Calculated properties

Compound; Space group; Case; Method; Spectral reflectance at 589 nm [%]; Index of refraction n for 589 nm light; k (589 nm); Index of refraction n for 193 nm light; k (193 nm)
Zn2BeMgO4; I-42m; aluminum incorporated on the magnesium sublattice (Al_Mg), sublattice concentration 1/4; TASK; 0.102; 1.030; 0.058; 1.865; 0.218
Al2Nb3; P4/mbm; at p = 10 GPa; MS-PBEl; 52.44; 3.669; 3.010; 1.516; 1.748